Calculations on Cs5S2Cl (space group Pna21, no. 33) with r²SCAN+rVV10 yield a unit-cell volume of 1268 Å³ and a number of formula units Z of 4.
Calculations on NiCoSi2 (space group P21, no. 4) with PBE yield a cell volume (Z = 2) of 88.98 Å³.
With r2SCAN, we obtain for Ba2In (space group Pnma, no. 62) a unit-cell volume (12 atoms) of 536.2 Å³ and a volume per atom of 44.68 Å³.
With r²SCAN+U, we obtain for Co2Mn3O8 (space group Pmn21, no. 31) a volume of the conventional unit cell (Z = 2) of 263.4 Å³ and a volume per atom of 10.13 Å³.
With vdW-DF3-opt1, we obtain for Sn2ZrF8 (space group C2/m, no. 12) a volume of the unit cell of 368.4 Å³, a number of formula units Z of 2 and a volume per atom of 16.74 Å³.
With rVV10, we obtain for Sb2S2Te (space group C2/m, no. 12) a unit-cell volume of 279.9 Å³, a number of atoms in the cell of 10 and a volume per atom of 27.99 Å³.
With PET-OMAD-S (machine-learned potential), we obtain for HfTaSi (space group P4/nmm, no. 129) a cell volume V (Z = 2) of 104.7 Å³ and a volume per atom of 17.45 Å³.
Calculations on Sc2IrAgAl4 (space group Amm2, no. 38) with PBEsol yield a volume of the unit cell of 276.7 Å³ and a number of formula units Z of 2.
Calculations on PdCoPt3Ni3 (space group P-4m2, no. 115) with revPBE yield a cell volume (Z = 1) of 108.7 Å³ and a volume per atom of 13.59 Å³.
With r2SCAN, we obtain for V2CuSn (space group I4/mcm, no. 140) a volume of the conventional unit cell (Z = 8) of 508.5 Å³.
With r2SCAN, we obtain for VBO4 (space group P21, no. 4) a unit cell volume of 167.6 Å³, a number of formula units Z of 2 and a volume per atom of 13.97 Å³.
With PBEsol, we obtain for Zr5Co4Cu (space group P4/mmm, no. 123) a conventional cell volume of 156.8 Å³, a number of formula units Z of 1 and a volume per atom of 15.68 Å³.
With PET-MAD-S 1.6+D3(BJ) (machine-learned potential), we obtain for Janus SnSSe a unit cell volume (3 atoms) of 73.18 Å³.
With OFR2, we obtain for ZrTaW2Si2 (space group Fmm2) a unit cell volume of 374.9 Å³ and a number of formula units Z of 4.
Calculations on Cu2HfS3 (space group P21/m, no. 11) with r²SCAN+D3(BJ) yield a cell volume (Z = 2) of 222.6 Å³.
With MS2, we obtain for MgIn2S4 (space group Imma) a volume of the conventional unit cell of 619.6 Å³, a number of formula units Z of 4 and a volume per atom of 22.13 Å³.